According to r²SCAN+rVV10, amorphous Si69Ca26Y5 oxynitride with 64% N (remark: a learned potential made the glass) has a material density of 3.055 g/cm3, a modulus of elasticity of 141.741 GPa, a cation coordination number (mean) of 4.621, an average bond length of 2.012 Å and a formation energy of -1.916 eV per atom.
According to r²SCAN+rVV10, amorphous Sb10Se46Te44 (remark: a learned potential made the glass) has a material density of 5.255 g/cm3, a modulus of elasticity of 17.7 GPa, an average bond length of 2.655 Å and a formation energy of 0.0437 eV per atom.
At the DFT (r2SCAN) level, monoclinic Zn₃Be₂SiP₂Se₄ in Cm shows a D_calc of 4.36 g/cm3, a decomposition energy (negative if stable) of 77 meV atom⁻¹ and a cohesive energy of the solid of 3.45 eV per atom.
At the DFT (r2SCAN) level, tetragonal Cu₄MgO₃ in P-42c shows a D_calc of 5.03 g/cm3, a decomposition energy (negative if stable) of 301 meV atom⁻¹ and a cohesive energy of the solid of 4.05 eV per atom.
According to r²SCAN+rVV10, SrPbSiS4 in P21/m has a D_calc of 4.45 g/cm3.
At the DFT (r2SCAN) level, cubic Cr₃FeNiSiC in F-43m shows a D_calc of 6.77 g/cm3, a decomposition energy (negative if stable) of 35 meV atom⁻¹, a cohesive energy of the solid of 4.73 eV per atom and a N(EF) of 0.65 per eV per atom.
According to a learned potential, As₀.₄₉Se₀.₃₁₉Te₀.₁₀₁Ga₀.₀₉ glass has a mass density ρm of 4.654 g/cm3, an atomic density of 34.581 atoms/nm³ and a ⟨CN⟩ of 2.744.
According to DFT (r2SCAN), tetragonal Ba₄TiTa₃O₁₂ in P4/mmm has a D_calc of 8.17 g/cm3, a decomposition energy (negative if stable) of 22 meV atom⁻¹, a cohesive energy of the solid of 6.77 eV per atom and a N(EF) of 0.23 per eV per atom.
According to DFT (r2SCAN), hexagonal Ti₂Si in P6₂22 has a D_calc of 4.41 g/cm3, a decomposition energy (negative if stable) of 19 meV atom⁻¹, a cohesive energy of the solid of 5.37 eV per atom and a N(EF) of 0.46 per eV per atom.
According to DFT (r2SCAN), triclinic Co₃Ga₆Al₁₈F in P1 (no spin) has a D_calc of 4.15 g/cm3, a cohesive energy of the solid of 3.68 eV per atom and a N(EF) of 0.289 per eV per atom.
At the r²SCAN+rVV10 level, amorphous Hf55La37Si8 oxide (remark: a learned potential made the glass) shows a material density of 7.636 g/cm3, a modulus of elasticity of 109.093 GPa, a cation coordination number (mean) of 6.428, an average bond length of 2.246 Å and a formation energy of -3.713 eV per atom.
According to DFT (r2SCAN), Fe₀.₆₆B₀.₁₇Hf₀.₀₉Co₀.₀₈ glass (remark: a learned potential made the glass) has a material density of 8.559 g/cm3 and a formation energy of -0.010 eV per atom.